{"compound": "bismuth(III) selenide (Bi2Se3)", "space_group": "Immm, No. 71", "method": "GFN1-xTB (tight binding)", "volume of the unit cell (20 atoms) [Å³]": 497.0, "volume per atom [Å³]": 24.85}
{"compound": "Zn4SSe3", "space_group": "P-43m, No. 215", "method": "r2SCAN", "volume of the unit cell [Å³]": 175.2, "number of formula units Z": 1, "volume per atom [Å³]": 21.90}
{"compound": "Y2ScHf3N6", "space_group": "C2/m", "method": "r2SCAN", "volume of the unit cell (Z = 2) [Å³]": 298.6, "volume per atom [Å³]": 12.44}
{"compound": "La5NiAu2", "space_group": "Pbam, No. 55", "method": "r2SCAN", "volume of the unit cell [Å³]": 470.6, "number of atoms in the cell": 16}
{"compound": "Ge8SiC", "space_group": "Imm2", "method": "LDA", "volume of the unit cell [Å³]": 384.5, "number of atoms in the cell": 20}
{"compound": "Ba6BiB3S12", "space_group": "P2_1/c, No. 14", "method": "HSE06", "volume of the unit cell [Å³]": 2293, "number of formula units Z": 4}
{"compound": "CaTlN", "space_group": "P4/nmm, No. 129", "method": "PET-OMAD-S (machine-learned potential)", "volume of the unit cell [Å³]": 113.2, "number of formula units Z": 2, "volume per atom [Å³]": 18.86}
{"compound": "Li2Te2O5", "space_group": "P21", "method": "r2SCAN", "volume of the unit cell [Å³]": 242.5, "number of formula units Z": 2}
{"compound": "Ag3Sn", "space_group": "Pm-3m, No. 221", "method": "mBEEF", "volume of the unit cell (4 atoms) [Å³]": 75.13, "volume per atom [Å³]": 18.78}
{"compound": "beta1-trinickel silicide", "method": "PBEsol", "volume of the unit cell (4 atoms) [Å³]": 41.46}
{"compound": "chalcopyrite CuInS2", "space_group": "I-42d", "method": "LDA", "volume of the unit cell [Å³]": 324.7, "number of formula units Z": 4}
{"compound": "Ta4NbCrC4", "space_group": "C2/m", "method": "PET-OMat-S (machine-learned potential)", "volume of the unit cell [Å³]": 249.9, "number of formula units Z": 2}
{"compound": "tetragonal bismuth chloride oxide", "space_group": "P4/nmm, No. 129", "method": "PBE+D3(BJ)", "volume of the unit cell [Å³]": 111.9, "number of atoms in the cell": 6, "volume per atom [Å³]": 18.65}
{"compound": "KCuHfTe3", "space_group": "P2_1/m, No. 11", "method": "r²SCAN+rVV10", "volume of the unit cell (Z = 2) [Å³]": 351.7, "volume per atom [Å³]": 29.31}
{"compound": "AuSnP", "space_group": "C2", "method": "r2SCAN", "volume of the unit cell [Å³]": 277.5, "number of atoms in the cell": 12, "volume per atom [Å³]": 23.12}
{"compound": "RbKO", "space_group": "Pnma, No. 62", "method": "r2SCAN", "volume of the unit cell (Z = 4) [Å³]": 255.1}
{"compound": "SrCoGa4", "space_group": "Pmma, No. 51", "method": "r2SCAN", "volume of the unit cell [Å³]": 220.9, "number of atoms in the cell": 12}
{"compound": "Ga8As7Sb", "space_group": "P-4m2", "method": "PBEsol", "volume of the unit cell [Å³]": 373.4, "number of formula units Z": 1, "volume per atom [Å³]": 23.34}
{"compound": "Ba2Er2O5", "space_group": "C2/m, No. 12", "method": "PET-OMat-S+D3(BJ) (machine-learned potential)", "volume of the unit cell (Z = 2) [Å³]": 308.2, "volume per atom [Å³]": 17.12}
{"compound": "ZnHg2SSe2", "space_group": "P3m1, No. 156", "method": "PBEsol", "volume of the unit cell [Å³]": 123.3, "number of atoms in the cell": 6}
{"compound": "SmAl4C3N", "space_group": "C2/m, No. 12", "method": "r2SCAN", "volume of the unit cell (36 atoms) [Å³]": 441.0}
{"compound": "Ba3Hf2PbO9", "space_group": "P-3m1, No. 164", "method": "PBEsol0", "volume of the unit cell [Å³]": 217.0, "number of atoms in the cell": 15}
{"compound": "strontium copper oxychloride (Sr2CuO2Cl2)", "space_group": "I4/mmm, No. 139", "method": "r²SCAN+U", "volume of the unit cell [Å³]": 247.8, "number of atoms in the cell": 14}
{"compound": "LaIrSiN", "space_group": "P4/nmm, No. 129", "method": "MACE-MPA-0 (machine-learned potential)", "volume of the unit cell [Å³]": 134.0, "number of formula units Z": 2}
{"compound": "SrIr4B4", "space_group": "P4_2/n, No. 86", "method": "PBEsol", "volume of the unit cell [Å³]": 230.9, "number of formula units Z": 2}
{"compound": "BeTi3N4", "space_group": "R3m, No. 160", "method": "r²SCAN+rVV10", "volume of the unit cell (hexagonal axes, Z = 3) [Å³]": 219.4}
{"compound": "SrCaF4", "space_group": "P4/mmm, No. 123", "method": "SCAN+rVV10", "volume of the unit cell [Å³]": 87.81, "number of atoms in the cell": 6}
{"compound": "ZnHg3S4", "space_group": "Cm", "method": "PBEsol", "volume of the unit cell [Å³]": 381.7, "number of formula units Z": 2}
{"compound": "Li2AuGe", "space_group": "F-43m, No. 216", "method": "r2SCAN", "volume of the unit cell (16 atoms) [Å³]": 235.5}
{"compound": "Al2In2P2AsSb", "space_group": "Pmm2, No. 25", "method": "PBEsol", "volume of the unit cell [Å³]": 203.2, "number of formula units Z": 1}
{"compound": "PbSb2O6", "space_group": "C2/m", "method": "HSE06", "volume of the unit cell [Å³]": 274.9, "number of formula units Z": 2}
{"compound": "PbZrSi2O8", "space_group": "C2/m, No. 12", "method": "r²SCAN+rVV10", "volume of the unit cell (48 atoms) [Å³]": 537.1}